Calculated properties

Task: estimate the r2SCAN+rVV10 result for Na2AuSb (Cmcm, orthorhombic).
Answer: density 6.03 g/cc, E_hull (compound itself excluded from the hull) -45 meV/atom and atomisation energy per atom 2.73 eV/atom

Task: estimate the optB86b-vdW result for 3R-WSe2.
Answer: density 9.16 g/cc and E_hull (compound itself excluded from the hull) -551 meV/atom
Experiment gives WSe2 (2H, P63/mmc) a density of 9.4 g/cm³.

Q: What does r2SCAN give for InP, doped with 10^17.05 cm⁻³ Mg, grown at 800 °C with anion share 0.7 and 10^−4 bar of hydrogen, annealed at 600 °C?
A: The base-10 logarithm of the hole concentration per cm³ is 17.03, the acceptor ionization energy is 0.0331 eV, the decimal logarithm of the compensation charge density in cm⁻³ is 12.21 and the thermodynamic supersaturation is -0.767 eV.

Q: What does r²SCAN give for Mg3In (Fm-3m, cubic)?
A: The density is 3.52 g/cc, the E_hull (compound itself excluded from the hull) is 53 meV/atom, the atomisation energy per atom is 1.94 eV/atom and the density of states at the Fermi energy is 0.36 per eV per atom.